First-principles data

Q: What does r2SCAN+U+rVV10 give for Fe2CaI8 in C2/m?
A: The distance to the convex hull is 84 meV per atom, the crystallographic density D_x is 4.32 g/cc and the ΔE_f with SOC is -0.645 eV atom⁻¹.

Task: estimate the r2SCAN+rVV10 result for UAc3K4S8 in R-3m.
Answer: distance to the convex hull 12 meV per atom, crystal binding energy relative to isolated atoms 4.94 eV atom⁻¹, crystallographic density D_x 4.64 g/cc and ΔE_f with SOC -2.068 eV atom⁻¹

Q: What does r2SCAN+rVV10 give for PaNaCl6 in R-3?
A: The distance to the convex hull is 0.0 meV per atom, the crystal binding energy relative to isolated atoms is 4.17 eV atom⁻¹, the crystallographic density D_x is 3.46 g/cc and the ΔE_f with SOC is -2.198 eV atom⁻¹.

Q: What does r2SCAN+U+rVV10 give for rubidium tetrachloroferrate(III) in Pnma?
A: The distance to the convex hull is 0.0 meV per atom and the crystallographic density D_x is 2.64 g/cc.

Q: What does r2SCAN give for LiCa4B3N6 in Im-3m?
A: The distance to the convex hull is 0.0 meV per atom, the crystal binding energy relative to isolated atoms is 5.43 eV atom⁻¹ and the crystallographic density D_x is 2.65 g/cc.
In experiments on it, the density is 2.626 g/cm³ (cubic, X-ray density).

Q: What does r2SCAN+rVV10 give for C17H13NO5 in P-1?
A: The distance to the convex hull is 230 meV per atom, the crystal binding energy relative to isolated atoms is 5.27 eV atom⁻¹ and the crystallographic density D_x is 1.57 g/cc.

Task: estimate the r2SCAN result for Zn3MgS4 in Pm.
Answer: distance to the convex hull 19 meV per atom, crystal binding energy relative to isolated atoms 3.38 eV atom⁻¹ and crystallographic density D_x 3.56 g/cc

Q: What does r2SCAN+rVV10 give for C14H21NO4 in P-1?
A: The distance to the convex hull is 236 meV per atom, the crystal binding energy relative to isolated atoms is 4.53 eV atom⁻¹ and the crystallographic density D_x is 1.33 g/cc.